{"compound": "face-centered cubic Pt (100)/tetragonal FeNi (001) stack", "method": "r2SCAN+rVV10", "work per unit area to separate the interface into two free surfaces [J/m²]": 5.46, "shortest nearest-neighbour distance across the interface [Å]": 2.52, "contact potential difference [eV]": 0.999}
{"compound": "SnAu2", "space_group": "I4/mmm", "method": "PET-OMAD-S (machine-learned potential)", "bulk modulus B [GPa]": 105}
{"compound": "Ho5PdBi2", "space_group": "Pnma", "method": "r2SCAN+rVV10", "total spin moment without the 4f contribution (with SOC) [μB per formula unit]": 0.97}
{"compound": "Ba3CaPdO6", "space_group": "R-3c", "method": "r2SCAN", "energy above the ground-state hull [meV per atom]": 0.0, "atomization energy per atom [eV/atom]": 5.12, "crystallographic density Dx [g cm⁻³]": 6.13}
{"compound": "SnAuSr", "space_group": "C2/m", "method": "r2SCAN", "small-sphere absorption in water over the 400–700 nm range [μm²/μm³]": 17, "small-sphere absorption in water over the 700–1350 nm range [μm²/μm³]": 5.6}
{"compound": "cubic indium(III) phosphide", "space_group": "F-43m", "system": "substitutional Ba impurity at the In site (Ba_In)", "method": "r2SCAN+rVV10 with HSE06 band edges", "luminescence band width at 300 K for capture of a hole by the defect with charge -1 [eV]": 0.32}
{"compound": "Fe3Li5O2F10", "space_group": "P1", "method": "r2SCAN+U", "volume per atom [Å^3/atom]": 10}
{"compound": "TaV2Al", "space_group": "P4/mmm", "method": "r2SCAN", "shortest Ta–V bond length [Å]": 2.72, "shortest V–Al bond length [Å]": 2.72}
{"compound": "LiBa2", "space_group": "I4/mcm", "method": "PBEsol", "crystallographic density Dx [g cm⁻³]": 3.305, "average distance from each atom to its closest neighbor [Å]": 3.710, "lattice parameter a [Å]": 8.882, "cell length c [Å]": 7.174, "Li-site bond length averaged over the 10 nearest neighbours [Å]": 3.735}
{"compound": "NiNbSi2", "space_group": "P4/nmm", "method": "r2SCAN", "bulk modulus B [GPa]": 184}
{"compound": "AlCa3O", "space_group": "Pm-3m", "system": "uniaxial [110] strain of +1%", "method": "LDA", "electronic density of states near the Fermi level (within about 0.2 eV) [states/eV per atom]": 0.736}
{"compound": "ReU2Si3", "space_group": "P63/mmc", "method": "r2SCAN", "ε′(633 nm)": 3.4, "ε″(633 nm)": 25}
{"compound": "Au3Pd3Mn2", "space_group": "Immm", "method": "r2SCAN", "average partial charge on manganese by Bader partitioning [e]": 1.01, "average partial charge on palladium by Bader partitioning [e]": -0.25, "average partial charge on gold by Bader partitioning [e]": -0.42}
{"compound": "YGa2Si", "space_group": "P4/mmm", "method": "r2SCAN", "Vzz at the Y nucleus [×10²¹ V/m²]": 1.69, "Y quadrupolar asymmetry parameter ηQ": 0.00, "Vzz at the Ga nucleus [×10²¹ V/m²]": 5.70, "Ga quadrupolar asymmetry parameter ηQ": 0.46, "Ga quadrupolar coupling constant CQ (absolute value) [MHz]": 23.6, "highest NQR transition frequency for Ga [MHz]": 12.2}
{"compound": "amorphous Fe70Nb8B22 alloy", "method": "r2SCAN", "remark": "a learned potential made the glass", "dens. [g cm⁻³]": 7.434, "ΔEf [eV/atom]": 0.009}
{"compound": "Zn11MnLa", "space_group": "C2/m", "method": "r2SCAN", "mean La Bader volume [Å3]": 21.9, "mean Mn Bader volume [Å3]": 13.5, "mean Zn Bader volume [Å3]": 15.5}
{"compound": "amorphous 76.5SiO2·16Al2O3·7.4Li2O", "method": "r2SCAN+rVV10", "remark": "a learned potential made the glass", "mass density ρm [g cm⁻³]": 2.42}
{"compound": "Ag2CdP2S6", "space_group": "C2/c", "method": "r2SCAN+rVV10", "electron effective mass m* (in-plane) [m_e]": 0.21, "electron DOS mass mde [m_e]": 0.41, "effective DOS Nc (T = 300 K) [cm⁻³]": 6.6e+18, "gap to the next-higher conduction band [eV]": 0.08, "hole effective mass mh* [m_e]": 1.6, "in-plane hole effective mass m*h,∥ [m_e]": 1.2}
{"compound": "Na4Pu3SbS8", "space_group": "R-3m", "method": "r2SCAN", "mean Na Bader volume [Å3]": 9.5, "mean Pu Bader volume [Å3]": 20.5, "mean Sb Bader volume [Å3]": 20.4, "mean S Bader volume [Å3]": 32.2}
{"compound": "TaN-ended Ta2N (10−11)/Sr (111) interface", "method": "r2SCAN+rVV10", "reversible work per unit area to separate the interface into two free surfaces [J/m²]": 1.81, "work of adhesion (lesser of the work of separation and twice the metal surface energy) [J/m²]": 0.86, "wetting angle [deg]": 0, "interfacial spacing d [Å]": 2.09}
{"compound": "PaLi3Br2Cl6", "space_group": "C2/m", "method": "r2SCAN+rVV10", "computed direct band gap [eV]": 1.40, "computed energy gap including spin-orbit interaction [eV]": 1.20}
{"compound": "perovskite KNiF3", "space_group": "Pm-3m", "method": "AM05+U", "highest spin moment of any atom [μB]": 1.827, "lab value": "ordered moment = 1.9 μB (perovskite, for Ni, neutron diffraction)"}
{"compound": "Mo2Cu3O9", "space_group": "P-1", "method": "r2SCAN", "electron effective mass along a direction 31° from the reciprocal axis c* [m_e]": 11}
{"compound": "MnK2I2Cl2", "space_group": "C2/m", "method": "r2SCAN+U+rVV10", "net magnetization [Bohr magnetons per atom]": 0.0}